With MACE-MPA-0 (machine-learned potential), we obtain for AuSeO3 in P21/m (remark: doubtful: it relaxed to a cell whose proportions differ from the given one's by over 8%) a lowest Γ-point phonon frequency excluding acoustic modes (imaginary reported as negative) of -174.3 cm^-1. With r2SCAN, we obtain for monoclinic CuZr₅₄ in C2/m (no spin) a D_calc of 6.45 g/cm³, a cohesive energy per atom of 5.61 eV/atom and a D(E_F) of 0.842 per eV per atom. Calculations on triclinic C₁₅H₁₂CdN₄O₄ in P1̄ with r2SCAN+rVV10 yield a V_zz(Cd) of 7.71 ×10²¹ V/m² and an electric field gradient asymmetry η at the cadmium nucleus of 0.82. With r2SCAN+rVV10, we obtain for Sr3InP3 in Pnma (at 300 K) a median group velocity of heat-carrying phonons along the direction of lowest thermal conductivity of 1.5 km/s and a median lifetime of heat-carrying phonons along the direction of lowest thermal conductivity of 19 ps. Calculations on monoclinic In₂Na₃O₆Y in C2/m with HSE06 yield a computed electronic band gap of 4.05 eV. Calculations on orthorhombic Ag₂CdF₈Hg in F222 with r2SCAN yield a V_zz(Cd) of -1.53 ×10²¹ V/m² and an electric field gradient asymmetry η at the cadmium nucleus of 0.70. With r2SCAN+rVV10, we obtain for a self-trapped electron polaron in orthorhombic As₃Ca₄ in Pbam a trapping energy of 0.11 eV, a trap level below the conduction band edge of 0.65 eV and a lattice distortion energy of 0.54 eV. Calculations on trigonal As₂CaCu₂ in P3̄m1 (on the lattice of CaMn2As2) with PBEsol yield a lowest Γ-point phonon frequency excluding acoustic modes (imaginary reported as negative) of 87.05 cm^-1. Calculations on P6/mmm YB₂(112̄0) deposited on P4̄m2 InGaSb₂(100) [zincblende (110)] with r2SCAN+rVV10 with HSE06 band edges (remark: this method failed a lab check: a barrier's change between two metals on one substrate) yield a Φ_Bn of -0.252 eV and a Φ_Bp of 0.364 eV. Calculations on trigonal Ga₂NiPt₃Sc₂ in P3m1 with r2SCAN (remark: metallic, and in good metals electrons carry most of the heat) yield a B/G of 3.43, a longitudinal speed of sound of 4.41 km/s, a transverse wave speed c_T of 2.02 km/s, a Debye-averaged speed of sound of 2.28 km/s, a Debye temperature of 267 K and a κ_min of 0.73 W/(m K). Calculations on the (10-10) surface of V6Au in R-3 (9.7 Å film) with r2SCAN yield a computed electronic band gap of 0.00 eV. Calculations on LaBi5 in Cmmm with r2SCAN+rVV10 yield a D_calc of 10.5 g/cm³.